DFT results

GaAl₂N₃ [P3m1] was studied in PET-OMat-S+D3(BJ) (machine-learned potential), where its cell volume (Z = 1) equals 64.71 Å³.
Within PBEsol+D3(BJ), beta-Na₃SbS₄ is found to have a unit cell volume of 333.1 Å³ and a number of formula units Z of 2.
Sn2Zn3O5 [Imm2] was studied in r2SCAN meta-GGA, where its unit cell volume equals 310.0 Å³, its number of formula units Z equals 2 and its volume per atom equals 15.50 Å³.
RbSnCl₃ [P2₁/m] was studied in MACE-MPA-0+D3(BJ) (machine-learned potential), where its unit cell volume (Z = 2) equals 326.1 Å³.